According to PBEsol, rock-salt TiN (Fm-3m) has a D(E) averaged from about 0.4 eV below to about 0.4 eV above EF of 0.401 states/eV per atom, a direction-averaged Drude plasma frequency of 7.923 eV and a bulk resistivity × MFP, directional mean of 5.941 10⁻¹⁶ Ω m². Experimentally, TiN (Fm-3m) has a plasma energy of 7 eV.
At the r2SCAN level, a substitutional Se impurity at the S site (site 5 of 6) in HfNbSnS6 (P3m1) (on 1 of 24 sublattice sites) shows a D(E) averaged from about 0.4 eV below to about 0.4 eV above EF of 0.231 states/eV per atom.
According to PBEsol, AlB2-type TiB2 has a D(E) averaged from about 0.4 eV below to about 0.4 eV above EF of 0.139 states/eV per atom, a Voigt–Reuss–Hill shear modulus of 270.9 GPa, a polycrystalline Young's modulus (Hill) of 606.5 GPa, a single-crystal elastic constant C11 of 680.0 GPa, a single-crystal elastic constant C12 of 69.94 GPa and a single-crystal elastic constant C13 of 108.9 GPa. In experiments on TiB2 (P6/mmm), the shear modulus is 263 GPa (isotropic average), the Young's modulus is 510 GPa (fibre), the C11 is 660 GPa (single crystal, dynamic resonance), the C12 is 48 GPa (single crystal, dynamic resonance) and the C13 is 101 GPa (hexagonal).
At the PBEsol level, a substitutional B impurity at the N site (next to 3 Mo and 3 W) in TaWMo2N4 (P3m1) (25% B doping) shows a D(E) averaged from about 0.4 eV below to about 0.4 eV above EF of 0.281 states/eV per atom.
At the PBEsol level, a neutral Si interstitial in Y3Si2I (P-3m1) (24-atom cell) shows a D(E) averaged from about 0.4 eV below to about 0.4 eV above EF of 0.351 states/eV per atom.
At the PBE level, MgZn2-type ScOs2 shows a D(E) averaged from about 0.4 eV below to about 0.4 eV above EF of 0.888 states/eV per atom.
According to LDA, LaRu2Si2 (Fmmm) has a D(E) averaged from about 0.4 eV below to about 0.4 eV above EF of 0.473 states/eV per atom.
At the PBEsol level, Mn3Fe3SnGe (P3m1) (superlattice, 2/2 stacking) (remark: doubtful) shows a D(E) averaged from about 0.4 eV below to about 0.4 eV above EF of 0.930 states/eV per atom and a spin polarization P close to the Fermi level of 8.72 %.